Calculated properties

At the r2SCAN level, ordered Hf0.5Zr0.5SiO4 (space group I-4m2, #119) shows a unit cell volume (24 atoms) of 260.7 Å³. According to rev-vdW-DF2, IrSeF (space group P3m1, #156) has a unit cell volume (3 atoms) of 50.24 Å³. According to r2SCAN+rVV10, Rb2SnOF4 (space group P4/mmm, #123) has a unit cell volume (Z = 1) of 152.8 Å³. At the r2SCAN+rVV10 level, MoCuCd6As16 (space group I222) shows a volume of the unit cell (Z = 2) of 1134 Å³. At the r2SCAN level, Nb2VC2 (space group C2/m, #12) shows a conventional cell volume (20 atoms) of 244.3 Å³ and a volume per atom of 12.21 Å³. According to PET-MAD-S 1.6+D3(BJ) (machine-learned potential), ScGaCl6 (space group C2, #5) has a unit cell volume (Z = 2) of 389.3 Å³. According to r2SCAN, W4MnB5 (space group Cmcm, #63) has a unit cell volume (40 atoms) of 400.0 Å³. At the r2SCAN level, LaGaTeO6 (space group P312, #149) shows a unit cell volume (9 atoms) of 120.5 Å³ and a volume per atom of 13.39 Å³. According to optB88-vdW, 3R-InSe has a cell volume V (hexagonal axes) of 370.3 Å³ and a number of atoms in the cell of 12. According to PET-OMat-S (machine-learned potential), LuGaAl2O6 (space group Cm, #8) has a conventional cell volume of 229.2 Å³ and a number of atoms in the cell of 20. According to PET-MAD-S 1.6 (machine-learned potential), Mg3AuAg2 (space group P4/mmm, #123) has a unit cell volume (6 atoms) of 107.0 Å³. According to r2SCAN+SOC, Cu3Ir4Si2 (space group P-3m1) has a cell volume V of 114.3 Å³, a number of atoms in the cell of 9 and a volume per atom of 12.70 Å³. At the r2SCAN level, AgPdTi2F11 (space group C2/m, #12) shows a cell volume V of 414.3 Å³ and a number of formula units Z of 2. According to LDA, KOCN (space group R3m) has a volume of the conventional unit cell (hexagonal axes) of 215.4 Å³ and a number of atoms in the cell of 12. At the vdW-DF-cx level, In3Na5O4 (space group C2/m, #12) shows a cell volume V of 425.2 Å³ and a number of formula units Z of 2. According to SevenNet-l3i5 (machine-learned potential), CuInSn (space group P3m1, #156) has a unit cell volume (Z = 1) of 67.22 Å³. At the HSE06 level, Nb5Cu (space group Cmmm) shows a cell volume V (12 atoms) of 202.9 Å³. According to r2SCAN, LuCoSi (space group P4/nmm, #129) has a unit cell volume of 97.22 Å³ and a number of formula units Z of 2. According to PBE+D3(BJ), wurtzite GaSb (space group P63mc, #186) has a cell volume V of 114.9 Å³ and a number of atoms in the cell of 4. At the r2SCAN level, NbAuSn2 (space group Pmma, #51) shows a cell volume V of 182.4 Å³, a number of atoms in the cell of 8 and a volume per atom of 22.80 Å³. At the HSE06 level, In5P4Sb (space group I-4, #82) shows a volume of the conventional unit cell of 546.4 Å³ and a number of formula units Z of 2. At the PET-MAD-S 1.6 (machine-learned potential) level, La2YSnSb (space group Pmc21, #26) shows a unit cell volume of 322.2 Å³ and a number of atoms in the cell of 10. According to PBEsol, Ta2Ti (space group P63/mmc, #194) has a cell volume of 103.9 Å³ and a number of atoms in the cell of 6. At the PBEsol level, SrVB4 (space group P6/mmm) shows a unit-cell volume (6 atoms) of 61.01 Å³ and a volume per atom of 10.17 Å³.